| crystal | system | method | average lattice thermal conductivity at 300 K (HSE06) [W/(m·K)] | lowest principal lattice thermal conductivity (LTC) at 300 K from an HSE06 phonon BTE calculation [W/(m·K)] | max/min LTC anisotropy at 300 K (DFT-HSE06 + BTE) | mean relative phonon linewidth at 300 K (BTE, HSE06) [%] | off-diagonal share of the lattice thermal conductivity at 300 K in an HSE06 BTE calculation [%] |
|---|---|---|---|---|---|---|---|
| B3 beryllium selenide | temperature: 300 | Boltzmann equation in the hybrid HSE06 | 109.0 | 109.42 | 1.00 | 0.16 | 0.30 |